| formula | space group | theory | remark | result |
|---|---|---|---|---|
| Cs3K9Zn2Se8 | Cm | PET-OMat-S (machine-learned potential) | - | cell volume 1568 Å³; number of formula units Z 2; volume per atom 35.64 Å³ |
| MgGaCl3 | R-3 | vdW-DF3-opt2 | - | volume of the conventional unit cell (hexagonal axes) 761.1 Å³; number of atoms in the cell 30 |
| Nb4ZnSnC2 | P-6m2 | DFT-PBEsol | - | unit cell volume (8 atoms) 119.0 Å³ |
| ordered In0.75Ga0.25Se | Pm-3m, No. 221 | MACE-MPA-0 (machine-learned potential) | - | unit cell volume 201.9 Å³; number of atoms in the cell 8 |
| LiBrF2 | P6_3/mmc, No. 194 | DFT-r2SCAN | - | volume of the conventional unit cell 121.9 Å³; number of formula units Z 2 |
| zircon-type BiVO4 | - | DFT-r2SCAN | - | conventional cell volume 343.7 Å³; number of formula units Z 4 |
| NaTlTe2 | R-3m | r2SCAN+rVV10 | - | volume of the conventional unit cell (hexagonal axes) 371.3 Å³; number of formula units Z 3; volume per atom 30.94 Å³ |
| Sc4RhNi2Zn | R-3m, No. 166 | DFT-r2SCAN | - | unit cell volume (hexagonal axes, Z = 3) 397.6 Å³ |
| Mn3O8 | R-3m, No. 166 | r2SCAN+U | - | cell volume V (hexagonal axes) 364.0 Å³; number of formula units Z 3 |
| LiF | Fm-3m | PBE+D3 | - | unit cell volume (8 atoms) 64.22 Å³ |
| Cu2SiO3 | Cmc21 | SevenNet-l3i5 (machine-learned potential) | - | conventional cell volume 301.8 Å³; number of formula units Z 4; volume per atom 12.57 Å³ |
| Li4NiZn3 | P4/mmm, No. 123 | r2SCAN+rVV10 | - | unit cell volume (8 atoms) 105.4 Å³ |
| Y2Mn2O5 | Pbam, No. 55 | r2SCAN+U | - | cell volume V 453.2 Å³; number of formula units Z 4 |
| NbCrGe | P4/nmm, No. 129 | DFT-r2SCAN | - | cell volume (6 atoms) 93.24 Å³ |
| InRh2NiC | P4/mmm, No. 123 | HISS | - | cell volume 62.90 Å³; number of atoms in the cell 5 |
| trigonal Te | - | PET-OMAD-S+D3(BJ) (machine-learned potential) | doubtful | unit cell volume 89.18 Å³; number of atoms in the cell 3 |
| rocksalt NaBr | - | DFT-r2SCAN | - | unit cell volume (Z = 4) 208.7 Å³; volume per atom 26.09 Å³ |
| Pt3RhCu2Al6 | I4mm, No. 107 | r2SCAN+D3(BJ) | - | volume of the conventional unit cell 324.8 Å³; number of atoms in the cell 24 |
| In2AlAsSe3 | Cm, No. 8 | HSE06+D3 | - | cell volume V (Z = 2) 366.9 Å³ |
| orthorhombic Pt3Si | - | DFT-r2SCAN | - | conventional cell volume (Z = 4) 237.3 Å³ |
| CsCrP2S7 | C2, No. 5 | DFT-PBEsol | - | unit cell volume (22 atoms) 552.1 Å³; volume per atom 25.10 Å³ |
| Cs3Sc8Zr4O8N8 | R-3m, No. 166 | r2SCAN+rVV10 | - | cell volume (hexagonal axes, 186 atoms) 2636 Å³ |
| K3Ni2O4 | P2_1/m, No. 11 | r2SCAN+U | - | unit cell volume 287.1 Å³; number of formula units Z 2; volume per atom 15.95 Å³ |
| SrY2H8 | P4/mmm, No. 123 | DFT-PBEsol | - | conventional cell volume 157.5 Å³; number of atoms in the cell 11 |